Simulation summary

Calculations on Na3AlF6 (P21/c) with PBE0 yield a magnetic moment of 0.00 μB per formula unit. With r²SCAN+rVV10, we obtain for BAsO$_{3}$ (R3) a net moment of 0.00 μB/formula unit. With r²SCAN+rVV10, we obtain for Mg(HSO$_{4}$)F (Cc) a magnetic moment of 0.00 μB/formula unit. With r²SCAN+rVV10, we obtain for Cs$_{6}$VP$_{4}$ (P6$_{3}$mc) a magnetic moment per formula unit of 0.95 μB. Calculations on CsMo$_{20}$Sb$_{8}$P$_{16}$ (P-6m2) with PBEsol yield a total magnetic moment of 0.00 μB per formula unit. Calculations on β-B$_{2}$O$_{3}$ with r²SCANh yield a magnetic moment of 0.00 μB per formula unit. Calculations on EuAg$_{2}$GeSi (I4mm) with MS-PBEl (remark: another spin order may be lower) yield a magnetic moment of 6.79 μB/formula unit. With r²SCANh, we obtain for Au$_{8}$Sc$_{7}$TiS$_{16}$ (R-3m) a net moment of 0.00 μB per formula unit. Calculations on As$_{2}$O$_{3}$ (P4$_{2}$/nmc) with r²SCAN+D4 yield a net moment of 0.00 μB per formula unit. With r²SCAN+U, we obtain for VOF (P2/m) a net magnetic moment of 2.00 μB per formula unit. With r²SCAN+rVV10, we obtain for Ag$_{2}$PbF$_{8}$ (C2/m) a net moment of 0.00 μB per formula unit. Calculations on Co$_{2}$Pb$_{3}$ (P-3m1) with PBEsol+SOC (remark: another spin order may be lower) yield a total magnetic moment per formula unit of 1.28 μB.